Computed values

- ScNi4Sn (F-43m): PBEsol with spin–orbit coupling root mean square Fermi speed 0.25 ×10⁶ m/s, coupling weighted logarithmic mean phonon energy 13 meV, coupling weighted root mean square phonon energy 18 meV, lambda times mean square phonon energy 120 meV², phonon energy below which half of lambda lies 11 meV, highest phonon energy 44 meV
- Dy1 Zn5 (No. 191): r2SCAN root mean square Fermi speed 0.79 ×10⁶ m/s, coupling weighted logarithmic mean phonon energy 11 meV, coupling weighted root mean square phonon energy 14 meV, lambda times mean square phonon energy 79 meV², phonon energy below which half of lambda lies 11 meV, highest phonon energy 34 meV